Crystal & Symmetry & Functional & Result \\
\hline
Ca2LaPaN4 & P2/m & r2SCAN shifted to the HSE06 gap & computed absorption onset relative to the band gap 0.30 eV; E_onset (direct absorption, α = 10/μm) 2.91 eV; direct-transition absorption coefficient α(589 nm) 0.00 per μm; ideal solar cell efficiency for a 0.5 μm thick absorber with direct absorption only 13.4 % \\
Pb2ScInBr8 & P2/m & r2SCAN+rVV10 shifted to the HSE06 gap & computed absorption onset relative to the band gap 0.26 eV; E_onset (direct absorption, α = 10/μm) 2.73 eV; direct-transition absorption coefficient α(589 nm) 0.00 per μm; ideal solar cell efficiency for a 0.5 μm thick absorber with direct absorption only 11.8 % \\
Cs3Sc3TiS8 & R-3m & r2SCAN+rVV10 shifted to the HSE06 gap & computed absorption onset relative to the band gap 0.16 eV; E_onset (direct absorption, α = 10/μm) 2.73 eV; direct-transition absorption coefficient α(589 nm) 2.0 per μm; ideal solar cell efficiency for a 0.5 μm thick absorber with direct absorption only 19.8 % \\
silver sulphide (Ag2S) & Ama2 & r2SCAN shifted to the HSE06 gap & computed absorption onset relative to the band gap 0.06 eV; E_onset (direct absorption, α = 10/μm) 2.67 eV; direct-transition absorption coefficient α(589 nm) 6.4 per μm; ideal solar cell efficiency for a 0.5 μm thick absorber with direct absorption only 30.3 % \\
AgAsS & Pnma & r2SCAN shifted to the HSE06 gap & computed absorption onset relative to the band gap 0.24 eV; direct-transition absorption coefficient α(589 nm) 14 per μm; ideal solar cell efficiency for a 0.5 μm thick absorber with direct absorption only 16.2 % \\
chalcostibite-type copper antimony diselenide & - & r2SCAN+rVV10 shifted to the HSE06 gap & computed absorption onset relative to the band gap 0.12 eV; E_onset (direct absorption, α = 10/μm) 1.66 eV; direct-transition absorption coefficient α(589 nm) 30 per μm; ideal solar cell efficiency for a 0.5 μm thick absorber with direct absorption only 29.5 % \\
C10H10N2S6 & P-1 & r2SCAN+rVV10 shifted to the HSE06 gap & computed absorption onset relative to the band gap 0.05 eV; E_onset (direct absorption, α = 10/μm) 1.61 eV; direct-transition absorption coefficient α(589 nm) 28 per μm; ideal solar cell efficiency for a 0.5 μm thick absorber with direct absorption only 31.6 % \\
VMoTe4 & P-6m2 & r2SCAN+rVV10 shifted to the HSE06 gap & computed absorption onset relative to the band gap 0.41 eV; E_onset (direct absorption, α = 10/μm) 1.35 eV; direct-transition absorption coefficient α(589 nm) 28 per μm; ideal solar cell efficiency for a 0.5 μm thick absorber with direct absorption only 10.3 % \\
SrAu2SnSe4 & I222 & r2SCAN+rVV10 shifted to the HSE06 gap & computed absorption onset relative to the band gap 0.85 eV; E_onset (direct absorption, α = 10/μm) 2.47 eV; direct-transition absorption coefficient α(589 nm) 0.74 per μm; ideal solar cell efficiency for a 0.5 μm thick absorber with direct absorption only 13.2 % \\
Ac2AuP2O & C2/m & r2SCAN shifted to the HSE06 gap & computed absorption onset relative to the band gap 0.56 eV; E_onset (direct absorption, α = 10/μm) 1.77 eV; direct-transition absorption coefficient α(589 nm) 21 per μm; ideal solar cell efficiency for a 0.5 μm thick absorber with direct absorption only 6.1 % \\
NpI2Br & C2/m & r2SCAN+rVV10 shifted to the HSE06 gap & computed absorption onset relative to the band gap 0.25 eV; E_onset (direct absorption, α = 10/μm) 2.86 eV; direct-transition absorption coefficient α(589 nm) 0.00 per μm; ideal solar cell efficiency for a 0.5 μm thick absorber with direct absorption only 8.7 % \\
NaLiNpSe3 & P21/m & r2SCAN+rVV10 shifted to the HSE06 gap & computed absorption onset relative to the band gap 0.15 eV; E_onset (direct absorption, α = 10/μm) 2.29 eV; direct-transition absorption coefficient α(589 nm) 2.2 per μm; ideal solar cell efficiency for a 0.5 μm thick absorber with direct absorption only 18.9 % \\